DFT results

r2SCAN+rVV10 shifted to the HSE06 gap predicts that cubic strontium lanthanum selenide (SrLa₂Se₄) (space group #227) has a static refractive index n(0) of 2.25, an optical permittivity ε_opt of 5.07, a real refractive index (589 nm) of 2.39, a reciprocal dispersive power of 11, a photon energy at which the direct absorption coefficient reaches 1 μm⁻¹ of 3.29 eV and a calculated offset of the absorption onset above the band gap of 0.21 eV.
r2SCAN+U gives Sr2CoSbO6 (space group P21/c) a m_h* (∥ b) of 0.57 mₑ, an effective hole mass along a direction 3° from the a axis of 1.3 mₑ and a m_h at 3° to the (001) plane normal of 14 mₑ.
DFT-HSE06 gives Y4GeSe2S (space group P2/m) a calculated energy gap of 0.00 eV.
DFT-r2SCAN gives Ni2TaSi (space group P63/mmc) a theoretical density of 10.67 g/cm3, an energy relative to the most stable decomposition products of 89 meV atom⁻¹, a cohesive energy of the solid of 6.02 eV/atom and a density of states at the Fermi level of 0.67 per eV per atom.